Calculated properties

Calculations on Ra2CuO3 (Immm, no. 71) with r2SCAN shifted to the HSE06 gap yield a real part of the refractive index for E ∥ a at 589 nm of 1.99, a refractive index n along [010] at λ = 589 nm of 3.37 and a refractive index n in the crystallographic c direction at λ = 589 nm of 2.14.
Calculations on LiFeAs2O7 (C2, no. 5) with r2SCAN+U shifted to the HSE06 gap yield a 589 nm refractive index along an indicatrix axis inclined at 15° to a of 1.85, a n(589 nm) at 29° from c of 1.91 and a refractive index n along [010] at λ = 589 nm of 1.91.
With r2SCAN+rVV10 shifted to the HSE06 gap, we obtain for C19H15ClN4O (Cc) a n(589 nm) at 30° from c of 1.79, a refractive index n along [010] at λ = 589 nm of 1.99 and a 589 nm refractive index along an indicatrix axis inclined at 42° to a of 2.05.
Calculations on CsKGeSe3 (C2/m) with r2SCAN+rVV10 shifted to the HSE06 gap yield a refractive index n along [010] at λ = 589 nm of 2.13, a 589 nm refractive index along an indicatrix axis inclined at 11° to a of 2.23 and a n(589 nm) at 48° from c of 2.27.